{"compound": "BaCaAu2Bi2", "space_group": "P-3m1", "method": "PBEsol", "volume of the conventional unit cell [Å³]": 170.5, "number of formula units Z": 1}
{"compound": "cubic Pt₂CuZn", "space_group": "Fm3̄m, cubic", "method": "TM", "volume of the conventional unit cell [Å³]": 216.1, "number of atoms in the cell": 16}
{"compound": "monoclinic CdOI₂", "space_group": "P2₁/c, monoclinic", "method": "r²SCAN+rVV10", "volume of the conventional unit cell (Z = 12) [Å³]": 1481}
{"compound": "rhombohedral Zr₃O", "space_group": "R3̄c, rhombohedral", "method": "r²SCAN", "volume of the conventional unit cell (hexagonal axes, Z = 6) [Å³]": 431.8}
{"compound": "tetragonal AgIn₅S₄Se₄", "space_group": "P4̄2m, tetragonal", "method": "OFR2", "volume of the conventional unit cell [Å³]": 372.2, "number of atoms in the cell": 14}
{"compound": "orthorhombic Sr₂Ga₂O₅", "space_group": "Ima2, orthorhombic", "method": "r²SCAN+rVV10", "volume of the conventional unit cell (Z = 4) [Å³]": 472.7}
{"compound": "tetragonal AgCuZnSnTe₄", "space_group": "I4̄, tetragonal", "method": "r²SCAN", "volume of the conventional unit cell (16 atoms) [Å³]": 485.4}
{"compound": "K3BiF6", "space_group": "P21/c", "method": "r²SCAN", "volume of the conventional unit cell (Z = 2) [Å³]": 384.8}
{"compound": "AlSbO3", "space_group": "R-3", "method": "HSE06+D3", "volume of the conventional unit cell (hexagonal axes, Z = 6) [Å³]": 399.3}
{"compound": "tetragonal Cd₄SeSPo₂", "space_group": "I4̄, tetragonal", "method": "rVV10", "volume of the conventional unit cell (16 atoms) [Å³]": 535.6}
{"compound": "monoclinic KC₈Br", "space_group": "P2₁/m, monoclinic", "method": "r²SCAN+rVV10", "volume of the conventional unit cell [Å³]": 281.8, "number of atoms in the cell": 20, "volume per atom [Å³]": 14.09}
{"compound": "Y3PdNiCuAl3", "space_group": "P-6", "method": "TM", "volume of the conventional unit cell (Z = 1) [Å³]": 168.1}
{"compound": "hcp Ni", "space_group": "P63/mmc", "method": "PW91", "volume of the conventional unit cell [Å³]": 21.82, "number of atoms in the cell": 2, "volume per atom [Å³]": 10.91}
{"compound": "cubic NaLaHf₂O₆", "space_group": "Fm3̄m, cubic", "method": "r²SCAN", "remark": "doubtful", "volume of the conventional unit cell [Å³]": 547.2, "number of atoms in the cell": 40}
{"compound": "ZnIn2SiN4", "space_group": "I-42m", "method": "PET-MAD-S 1.6 (machine-learned potential)", "volume of the conventional unit cell [Å³]": 203.8, "number of atoms in the cell": 16, "volume per atom [Å³]": 12.74}
{"compound": "triclinic Sn₃GeRuP₄", "space_group": "P1, triclinic", "method": "PET-OMat-S (machine-learned potential)", "volume of the conventional unit cell (9 atoms) [Å³]": 193.5, "volume per atom [Å³]": 21.50}